DFT results

BEEF-vdW predicts that tetragonal Ni2RuMo [I-4m2] has a cell volume (Z = 2) of 103.5 Å³ and a volume per atom of 12.94 Å³.

PBE0 predicts that monoclinic ZrKF5 [P21/c] has a unit cell volume of 471.8 Å³ and a number of atoms in the cell of 28.

GGA-PBEsol gives hexagonal PtAs [P63/mmc] a cell volume (Z = 2) of 70.25 Å³.

GGA-PBEsol gives ZrAgSn [I4/mmm] a unit-cell volume of 245.8 Å³ and a number of atoms in the cell of 12.

GGA-PBEsol gives tetragonal AuRaSF [P4/nmm] a unit cell volume of 169.9 Å³, a number of atoms in the cell of 8 and a volume per atom of 21.24 Å³.

SevenNet-0 (machine-learned potential) predicts that Sr5Zr3Si8 [C2] has a unit-cell volume of 764.4 Å³ and a number of atoms in the cell of 32.

MACE-MPA-0+D3(BJ) (machine-learned potential) predicts that InGaSe2 [P-3m1] has a unit cell volume of 440.9 Å³ and a number of formula units Z of 4.

PET-OMat-S (machine-learned potential) gives cubic PbFe3 [Fm-3m] a cell volume V (16 atoms) of 233.3 Å³.

r²SCAN predicts that trigonal calcium fluosilicate [P312] has a unit cell volume of 101.1 Å³, a number of atoms in the cell of 8 and a volume per atom of 12.64 Å³.

HSE predicts that rhombohedral HgMg4Te5 [R3m] has a volume of the unit cell (hexagonal axes, 30 atoms) of 1022 Å³.

GGA-PBEsol gives Au2Al2SeS3 [C2] a volume of the unit cell of 333.4 Å³, a number of formula units Z of 2 and a volume per atom of 20.84 Å³.

r²SCAN+rVV10 gives RaEuTe2 [R-3m] a unit cell volume (hexagonal axes, Z = 3) of 485.9 Å³ and a volume per atom of 40.49 Å³.

GGA-PBE gives La2Ni12As7 [P-6] a volume of the conventional unit cell of 302.2 Å³, a number of formula units Z of 1 and a volume per atom of 14.39 Å³.

PBE+D3 gives orthorhombic AlGa3N2As2 [Cmm2] a volume of the conventional unit cell of 266.2 Å³ and a number of formula units Z of 2.

HSE12s gives trigonal diiron silicide [P-3m1] (remark: doubtful) a unit cell volume of 76.24 Å³, a number of atoms in the cell of 6 and a volume per atom of 12.71 Å³.

PET-OMAD-S (machine-learned potential) predicts that orthorhombic Pb2Hg2MgS5 [Imm2] has a cell volume V of 560.9 Å³ and a number of formula units Z of 2.

rev-vdW-DF2 gives CuSnO2 [P4/nmm] a volume of the conventional unit cell of 117.6 Å³ and a number of formula units Z of 2.

PET-MAD-S 1.6+D3(BJ) (machine-learned potential) predicts that In3GaAs2Sb2 [Amm2] has a volume of the unit cell of 474.1 Å³ and a number of formula units Z of 2.

LDA predicts that monoclinic ZrHfSe2Te2 [P2/m] has a cell volume of 153.8 Å³, a number of atoms in the cell of 6 and a volume per atom of 25.64 Å³.

GGA-PBEsol predicts that orthorhombic RhNi5Sc2B4 [Cmmm] has a cell volume of 254.0 Å³ and a number of formula units Z of 2.

GGA-PBEsol predicts that tetragonal PtLaSi3 [I4mm] has a unit cell volume of 179.8 Å³ and a number of formula units Z of 2.

r²SCAN gives monoclinic GaIn2N3 [Pm] a volume of the unit cell (12 atoms) of 169.2 Å³.

MACE-MPA-0 (machine-learned potential) gives CaAl4 [I4/mmm] a conventional cell volume of 208.4 Å³ and a number of formula units Z of 2.

TM predicts that HfIr2Ga [I4/mmm] has a conventional cell volume (Z = 2) of 122.9 Å³.